CsCrSnF6 (Cm) by r2SCAN+U => spontaneous magnetization 0.21 T